[DFT (r2SCAN)] MgY2ScO (P4/mmm, no. 123): volume = 21.1 Å³/atom
[DFT (r2SCAN)] V4Rh5 (I4/mmm, no. 139): volume = 13.6 Å³/atom
[r2SCAN+U+rVV10] K2CeCuCl8 (P-1, no. 2): volume = 28.1 Å³/atom
[PET-OMat-S (machine-learned potential)] Ti6Nb2MoNi3 (Cmmm, no. 65): volume = 15.3 Å³/atom